With HSE06 + spin-orbit coupling, we obtain for mobile holes (h⁺) in gallium vanadate (GaVO4) in Cmcm a Seebeck coefficient S at T = 900 K and doping concentration 1e+18 cm⁻³ of 758 uV/K, a Seebeck coefficient S at T = 900 K and doping concentration 1e+19 cm⁻³ of 560 uV/K, a Seebeck coefficient S at T = 900 K and doping concentration 1e+20 cm⁻³ of 364 uV/K and a Seebeck coefficient S at T = 900 K and doping concentration 1e+21 cm⁻³ of 187 uV/K.
With r²SCAN + spin-orbit coupling, we obtain for holes in HgInPSe in R3m (remark: The undoped crystal's own electrons and holes change the coefficient by 10 μV/K or more up to 10¹⁸ per cm³ at 300 K, up to 10¹⁹ at 600 K and up to 10¹⁹ at 900 K, and the second set's often at heavier doping and lower temperature too. Those values, of which some even have their sign reversed, hang on the gap, and on giving electrons and holes the same relaxation time. r2SCAN usually makes a gap too narrow. HSE06 gives these bands a gap of 0.55 eV) a Seebeck coefficient S at T = 900 K and doping concentration 1e+18 cm⁻³ of -88 uV/K, a Seebeck coefficient S at T = 900 K and doping concentration 1e+19 cm⁻³ of 133 uV/K, a Seebeck coefficient S at T = 900 K and doping concentration 1e+20 cm⁻³ of 260 uV/K and a Seebeck coefficient S at T = 900 K and doping concentration 1e+21 cm⁻³ of 117 uV/K.
With HSE06 + spin-orbit coupling, we obtain for mobile holes (h⁺) in uranyl selenite (UO2(SeO3)) in P2_1/m a Seebeck coefficient S at T = 900 K and doping concentration 1e+18 cm⁻³ of 779 uV/K, a Seebeck coefficient S at T = 900 K and doping concentration 1e+19 cm⁻³ of 581 uV/K, a Seebeck coefficient S at T = 900 K and doping concentration 1e+20 cm⁻³ of 383 uV/K and a Seebeck coefficient S at T = 900 K and doping concentration 1e+21 cm⁻³ of 191 uV/K.
Calculations on mobile holes (h⁺) in CuCd2GaS4 in Cm with r²SCAN + spin-orbit coupling (remark: The undoped crystal's own electrons and holes change the coefficient by 10 μV/K or more up to 10¹⁸ per cm³ at 300 K, up to 10¹⁹ at 600 K and up to 10²⁰ at 900 K, and the second set's often at heavier doping and lower temperature too. Those values, of which some even have their sign reversed, hang on the gap, and on giving electrons and holes the same relaxation time. r2SCAN usually makes a gap too narrow. HSE06 gives these bands a gap of 1.13 eV) yield a Seebeck coefficient S at T = 900 K and doping concentration 1e+18 cm⁻³ of -125 uV/K, a Seebeck coefficient S at T = 900 K and doping concentration 1e+19 cm⁻³ of -72 uV/K, a Seebeck coefficient S at T = 900 K and doping concentration 1e+20 cm⁻³ of 257 uV/K and a Seebeck coefficient S at T = 900 K and doping concentration 1e+21 cm⁻³ of 144 uV/K.
With HSE06 + spin-orbit coupling, we obtain for holes in AgMg2GaS4 in I-42m a Seebeck coefficient S at T = 900 K and doping concentration 1e+18 cm⁻³ of 845 uV/K, a Seebeck coefficient S at T = 900 K and doping concentration 1e+19 cm⁻³ of 647 uV/K, a Seebeck coefficient S at T = 900 K and doping concentration 1e+20 cm⁻³ of 448 uV/K and a Seebeck coefficient S at T = 900 K and doping concentration 1e+21 cm⁻³ of 251 uV/K.
Calculations on holes in YCu2ScO4 in P-3m1 with r²SCAN + spin-orbit coupling yield a Seebeck coefficient S at T = 900 K and doping concentration 1e+18 cm⁻³ of 884 uV/K, a Seebeck coefficient S at T = 900 K and doping concentration 1e+19 cm⁻³ of 685 uV/K, a Seebeck coefficient S at T = 900 K and doping concentration 1e+20 cm⁻³ of 487 uV/K and a Seebeck coefficient S at T = 900 K and doping concentration 1e+21 cm⁻³ of 286 uV/K.
Calculations on mobile holes (h⁺) in Ga2TaSbO8 in Cmmm with r²SCAN + spin-orbit coupling yield a Seebeck coefficient S at T = 900 K and doping concentration 1e+18 cm⁻³ of 714 uV/K, a Seebeck coefficient S at T = 900 K and doping concentration 1e+19 cm⁻³ of 516 uV/K, a Seebeck coefficient S at T = 900 K and doping concentration 1e+20 cm⁻³ of 321 uV/K and a Seebeck coefficient S at T = 900 K and doping concentration 1e+21 cm⁻³ of 150 uV/K.
Calculations on mobile holes (h⁺) in ZnInGaTe4 in I-4 with r²SCAN + spin-orbit coupling yield a Seebeck coefficient S at T = 900 K and doping concentration 1e+18 cm⁻³ of 636 uV/K, a Seebeck coefficient S at T = 900 K and doping concentration 1e+19 cm⁻³ of 442 uV/K, a Seebeck coefficient S at T = 900 K and doping concentration 1e+20 cm⁻³ of 255 uV/K and a Seebeck coefficient S at T = 900 K and doping concentration 1e+21 cm⁻³ of 102 uV/K.
Calculations on electrons in ZnSO4·H2O in C2/c with r²SCAN + spin-orbit coupling yield a Seebeck coefficient S at T = 900 K and doping concentration 1e+18 cm⁻³ of -548 uV/K, a Seebeck coefficient S at T = 900 K and doping concentration 1e+19 cm⁻³ of -351 uV/K and a Seebeck coefficient S at T = 900 K and doping concentration 1e+20 cm⁻³ of -167 uV/K.
With r²SCAN + spin-orbit coupling, we obtain for holes in AgH3C5O3S in P-1 a Seebeck coefficient S at T = 900 K and doping concentration 1e+18 cm⁻³ of 760 uV/K, a Seebeck coefficient S at T = 900 K and doping concentration 1e+19 cm⁻³ of 562 uV/K, a Seebeck coefficient S at T = 900 K and doping concentration 1e+20 cm⁻³ of 363 uV/K and a Seebeck coefficient S at T = 900 K and doping concentration 1e+21 cm⁻³ of 162 uV/K.
With r²SCAN + spin-orbit coupling, we obtain for electrons in Ba2PO3N in Pnma a Seebeck coefficient S at T = 900 K and doping concentration 1e+18 cm⁻³ of -734 uV/K, a Seebeck coefficient S at T = 900 K and doping concentration 1e+19 cm⁻³ of -535 uV/K, a Seebeck coefficient S at T = 900 K and doping concentration 1e+20 cm⁻³ of -338 uV/K and a Seebeck coefficient S at T = 900 K and doping concentration 1e+21 cm⁻³ of -151 uV/K.
With HSE06 + spin-orbit coupling, we obtain for mobile holes (h⁺) in Sr3CrN3 in P6_3/m a Seebeck coefficient S at T = 900 K and doping concentration 1e+18 cm⁻³ of -12 uV/K, a Seebeck coefficient S at T = 900 K and doping concentration 1e+19 cm⁻³ of -12 uV/K, a Seebeck coefficient S at T = 900 K and doping concentration 1e+20 cm⁻³ of -12 uV/K and a Seebeck coefficient S at T = 900 K and doping concentration 1e+21 cm⁻³ of -11 uV/K.